Calculated properties

[r2SCAN] BaZrN₂ (P4/nmm, tetragonal): cell volume V (Z = 2) = 146.2 Å³, volume per atom = 18.28 Å³
[PET-OMat-S (machine-learned potential)] ordered KI₀.₂₅Br₀.₅Cl₀.₂₅ (I4/mmm, tetragonal): cell volume V (16 atoms) = 546.6 Å³
[r2SCAN] RbIrSi (P4/nmm, tetragonal): cell volume V (6 atoms) = 191.5 Å³, volume per atom = 31.92 Å³
[vdW-DF3-opt2] Ru₂Ni₃Al₅ (Cmmm, orthorhombic): cell volume V = 250.4 Å³, number of formula units Z = 2